When a neutral Be-site vacancy (V_{Be}) in Cu₂BeGeS₄ (I4̄2m) (Be-rich growth conditions) is calculated with DFT (r2SCAN), the formation energy before relaxation is 2.58 eV.
We ran r2SCAN+rVV10 on K₆YbI₈ (Fm3̄m) and found that its n(K 3p) per atom summed over filled states is 6.0, its K 3p-band center vs. VBM (occupied states) is -15.85 eV, its n(Yb 5d) per atom summed over filled states is 1.4, its n(Yb 4f) per atom summed over filled states is 14, its Yb 4f-band center vs. VBM (occupied states) is -0.02 eV and its n(I 5p) per atom summed over filled states is 5.6.
When Nb₆PdPt (Pm3̄) is calculated with DFT (r2SCAN), the modulus of rigidity (G) is 84.5 GPa, the Young modulus is 223 GPa, the Poisson's coefficient ν is 0.32, the mass density is 10.3 g/cm^3, the modulus of hydrostatic compression is 206 GPa and the universal anisotropy factor AU is 0.73.
We ran DFT (r2SCAN) on the (103) surface of La3Nb2N6 (I4/mmm) (ending in La over 2 N) and found that its E_surf is 1.35 J/m^2.
When Sr₂AgAl₃ (201̄) (Cm) is calculated with DFT (r2SCAN), the E_surf is 0.56 J/m^2.
When AlB₄NP₄ (R3m) (5 GPa) is calculated with DFT (PBEsol), the average DOS within approximately ±0.2 eV of the Fermi level is 0.208 states/eV per atom.
We ran DFT (r2SCAN) on HfF4 (C2/c) (at 300 K) and found that its cubic-to-harmonic force ratio in percent at classical thermal displacements is 14, its four-phonon share of heat-carrying phonon scattering in per cent is 9 and its 100 × κC/(κP + κC) is 27.
We ran r2SCAN+rVV10 with HSE06 band edges on K vacancy in K4ZnAs2 (R-3m) (site 6c at 0 0 0.21) (remark: further charges may be stable) and found that its (0/-) acceptor level above the valence band is 0.71 eV and its (0/-) acceptor level below the conduction band is 0.72 eV.
We ran hybrid DFT (HSE06) on Pd₅Au (100) (Cmmm) (7.8 Å slab) and found that its calculated bandgap energy is 0.00 eV.
When C₂₆H₃₁NO₃ (P1) is calculated with r2SCAN+rVV10, the heat of formation is -0.17 eV per atom.
We ran DFT (r2SCAN) on Zr₄CuAu (P4/mmm) and found that its heat of formation is -0.29 eV per atom.
We ran DFT (r2SCAN) on SrScZn4 (P6/mmm) and found that its magnitude of CQ(Sc) is 5.11 MHz, its highest nuclear quadrupole resonance frequency of scandium is 1.10 MHz, its Vzz at the Zn nucleus is 6.25 ×10²¹ V/m², its asymmetry parameter η of the Zn EFG tensor is 0.00, its magnitude of CQ(Zn) is 18.4 MHz and its highest nuclear quadrupole resonance frequency of zinc is 5.53 MHz.